With r2SCAN with HSE06 band edges, we obtain for Se$_{\mathrm{Ge}}$ in Mg$_{2}$GeSe$_{4}$ [Pnma] (in the growth limit that most favours this defect) (remark: further charges may be stable) a formation energy with Fermi level at valence band top (charge +1) of 1.08 eV, a formation energy with Fermi level at valence band top (charge 0) of 1.75 eV, a formation energy with Fermi level at valence band top (charge -1) of 3.44 eV and a formation energy with Fermi level at valence band top (charge -2) of 5.43 eV.
Calculations on TiRhZn$_{6}$ [P$\bar{6}$m2] with r²SCAN yield a nearest neighbours (Zn–Zn) of 2.66 Å, a nearest neighbours (Ti–Zn) of 2.67 Å and a nearest neighbours (Rh–Zn) of 2.68 Å.
Calculations on La$_{3}$Co$_{4}$Sn$_{13}$ [Pm$\bar{3}$n] with r²SCAN yield an electrons per atom (filled shells, La 5d) of 2.4, a band centre from the Fermi level (filled shells, La 5d) of -2.93 eV, an electrons per atom (filled shells, La 4f) of 0.2, a band centre from the Fermi level (filled shells, La 4f) of -1.56 eV, an electrons per atom (filled shells, Co 3d) of 8.0 and a band centre from the Fermi level (filled shells, Co 3d) of -1.57 eV.
With r²SCAN, we obtain for ferroelectric RbH2PO4 [Fdd2] an isochoric specific heat at 298 K of 0.602 J/(g K).
With r2SCAN+rVV10, we obtain for YPo [Fm$\bar{3}$m] a formation energy of -1.1 eV per atom.
With PBEsol+U, we obtain for ZnTiN2 [P3m1] a mean electronic relative permittivity of 11.85 and a long-wavelength refractive index (mean over directions) of 3.442.
Calculations on AlB$_{4}$N$_{5}$ [I$\bar{4}$m2] ((100)-plane biaxial strain: -1.5%) with r²SCAN yield a mean electron effective mass of 0.50 electron masses.
With r²SCAN, we obtain for Mn$_{2}$Ru [Fd$\bar{3}$m] a formation energy of 0.2 eV per atom.